DFT results

- Cs3CuTeS9 in Cmce: r2SCAN+rVV10 cell volume 3268 Å³, number of formula units Z 8
- ThMnPN in P4/nmm, tetragonal: r²SCAN cell volume 144.2 Å³, number of atoms in the cell 8, volume per atom 18.02 Å³
- HfTe in P63/mmc, hexagonal: PET-OMat-S (machine-learned potential) cell volume 93.44 Å³, number of formula units Z 2
- Hf2CoGe in P21/m, monoclinic: HSE06 cell volume 138.5 Å³, number of formula units Z 2
- TiO(OH)2 in Ima2, orthorhombic: r2SCAN+D4 cell volume (24 atoms) 206.9 Å³
- Sr2PbH8 in C2/m: MACE-MPA-0 (machine-learned potential) cell volume 343.5 Å³, number of formula units Z 2
- TaMo2 in I4/mmm, tetragonal: r²SCAN cell volume 97.92 Å³, number of formula units Z 2
- Mo3Rh in Pm-3n, cubic: HSE03+SOC cell volume 120.0 Å³, number of formula units Z 2
- Cr2Ta2C3 in C2/m: r²SCAN cell volume (14 atoms) 151.4 Å³
- ZnCdTaN3 in C2/m: r²SCAN cell volume 278.8 Å³, number of formula units Z 4
- Y5N in C2/m, monoclinic: HSE06 cell volume (Z = 2) 323.6 Å³
- HfGa7 in Fm-3m, cubic: PBEsol cell volume 549.7 Å³, number of atoms in the cell 32, volume per atom 17.18 Å³
- C28H30O2S2 in P-1, triclinic: r2SCAN+D4 (remark: doubtful: the cell isn't fully relaxed) cell volume (Z = 1) 580.2 Å³
- Ti3Ge2Si in P63/mmc: PBEsol cell volume (Z = 2) 204.1 Å³, volume per atom 17.01 Å³
- NbRuMo4 in Cmmm, orthorhombic: HISS cell volume 184.2 Å³, number of formula units Z 2
- CaCdOSe in P63mc: r²SCAN cell volume (Z = 2) 168.0 Å³, volume per atom 21.00 Å³
- Al6P5As in P-4m2: PET-MAD-S 1.6 (machine-learned potential) cell volume 250.9 Å³, number of formula units Z 1
- TiVO4 in C2/m: r2SCAN+U cell volume 244.6 Å³, number of formula units Z 4
- rock salt LaSe: PET-OMATPES (a learned potential that was trained on r2SCAN), at its own relaxed structure and not DFT's cell volume (8 atoms) 226.6 Å³, volume per atom 28.33 Å³
- Ni4InSb in P-6m2, hexagonal: r2SCAN+rVV10 cell volume 80.58 Å³, number of formula units Z 1, volume per atom 13.43 Å³
- PmS2 in P21/c: r²SCAN cell volume 260.5 Å³, number of formula units Z 4, volume per atom 21.71 Å³
- MoTi2NbN4 in R3m, rhombohedral: PBEsol cell volume (hexagonal axes) 233.7 Å³, number of atoms in the cell 24
- K5Hf12N18 in P2/m, monoclinic: r²SCAN cell volume (Z = 1) 500.9 Å³
- CaMgZn4As4 in P2/m, monoclinic: PET-MAD-S 1.6+D3(BJ) (machine-learned potential) cell volume (10 atoms) 195.5 Å³
- Sc3HfRh2 in Pmc21, orthorhombic: r²SCAN cell volume 235.2 Å³, number of atoms in the cell 12
- half-Heusler LiZnAs in F-43m, cubic: r²SCAN cell volume (Z = 4) 205.8 Å³
- SnGe in P63mc, hexagonal: PBE cell volume 119.4 Å³, number of atoms in the cell 4
- Ca2Ti2O5Cl2 in I4/mmm, tetragonal: r2SCAN+rVV10 cell volume 335.1 Å³, number of formula units Z 2
- hexagonal Ti5Si3: vdW-DF3-opt2 cell volume 243.7 Å³, number of atoms in the cell 16
- NbZrO4 in P-4m2, tetragonal: PBE cell volume 66.83 Å³, number of atoms in the cell 6
- ZnHgB4C2Si2 in Pm: PET-MAD-S 1.6 (machine-learned potential) cell volume (10 atoms) 131.4 Å³
- NaBH4 in P42/nmc, tetragonal: PBEsol+D3(BJ) cell volume 97.05 Å³, number of atoms in the cell 12